Sn<sub>4</sub>Pd<sub>3</sub>Sr<sub>2</sub>Ge (P-4m2)
functional: r²SCAN
lightness (L*): 79
CIELAB a*: 3
CIELAB b* (+ yellow, − blue): 11
CIELAB chroma: 12

cubic iron germanide, single tin impurity atom
functional: r²SCAN
remark: it replaces Ge
dissolution energy at saturation: 0.81 eV
volume change: 9.1 Å³ per solute atom

Ba2CrSbO6 (Fm-3m), at 300 K
functional: r2SCAN+U
frequency at which the normalised accumulated lattice thermal conductivity reaches 50%: 73 cm-1
frequency at which the normalised accumulated lattice thermal conductivity reaches 90%: 213 cm-1

BiTaLi<sub>2</sub>O<sub>6</sub> (R3)
functional: GGA-PBEsol
lowest optical phonon frequency at Γ (imaginary shown as negative): 155.5 cm-1

GaNb<sub>2</sub>Ti<sub>3</sub> (P-3m1)
functional: r²SCAN
N(E<sub>F</sub>): 0.58 per eV per atom

Mo<sub>3</sub>VTa<sub>4</sub> (Pmmm)
functional: r²SCAN
V/N: 17 Å3/atom

ordered Na<sub>0.5</sub>Li<sub>0.5</sub>MnAs (P4/nmm)
functional: r²SCAN
magnetization M: 0.0 Bohr magnetons per atom

ScYBr<sub>3</sub> (C2/m)
functional: r2SCAN+rVV10 shifted to the HSE06 gap
refractive index along the b axis at 589 nm: 2.08
refractive index at 589 nm nearly normal to the ab plane: 1.91
refractive index n at 7° from [100] (λ = 589 nm): 2.07

HfCe<sub>2</sub>K<sub>3</sub>Se<sub>6</sub> (C2/m)
functional: r2SCAN+rVV10
Hf–Se nearest-neighbor distance: 2.74 Å
Ce–Se nearest-neighbor distance: 2.98 Å
K–Se nearest-neighbor distance: 3.21 Å

BiAlB<sub>2</sub>O<sub>6</sub> (C2)
functional: Boltzmann equation in r2SCAN
off-diagonal share of the lattice thermal conductivity at 300 K from r2SCAN Boltzmann transport: 12.00 %
anisotropy factor κ<sub>lat</sub>(max)/κ<sub>lat</sub>(min) at T = 300 K from the BTE with the r2SCAN meta-GGA: 3.17
smallest principal value of the lattice thermal conductivity tensor at 300 K from the Boltzmann transport equation with r²SCAN: 1.23 W/m-K
mode-averaged phonon linewidth normalized by frequency at 300 K with the r2SCAN meta-GGA: 5.0 %
isotropic average of the lattice thermal conductivity tensor at 300 K (Boltzmann transport, r2SCAN meta-GGA): 2.12 W/m-K

PtW<sub>4</sub>S<sub>10</sub> (C2/m)
functional: rev-vdW-DF2
V/N: 19 Å3/atom

pyroxene-type GaBiO<sub>3</sub>, Hf<sub>Bi</sub>, 1 of 8 replaced
functional: HSE
calculated largest eigenvalue gap in the neighborhood of the Fermi level: 1.625 eV
calculated E<sub>gap</sub> (HOMO-LUMO): 1.050 eV
M<sub>tot</sub> per cell: 1 Bohr magnetons
max. atomic spin moment m<sub>s</sub>: 0.121 Bohr magnetons

InMgCuTe<sub>3</sub> (Cm), In<sub>Mg</sub>, under the most favorable growth conditions for the defect
functional: r2SCAN+rVV10 with HSE06 band edges
defect formation energy with E<sub>F</sub> halfway between the VBM and CBM: 0.13 eV

WTi<sub>3</sub>Bi<sub>6</sub>O<sub>18</sub> (P1)
functional: HSE
calculated minimum direct band gap: 3.75 eV
calculated electronic band gap E<sub>g</sub> with SOC included: 3.51 eV
calculated min. direct gap (incl. SOC): 3.67 eV

In2Si1.3Ge0.7O7 (C2/m), random alloy
functional: r²SCAN
mean nearest-neighbor Si–O bond distance: 1.63 Å
mean nearest-neighbor Ge–O bond distance: 1.74 Å

AuBi (P63/mmc)
functional: HISS+SOC
DOS within ~0.2 eV of E<sub>F</sub>: 0.322 states/eV per atom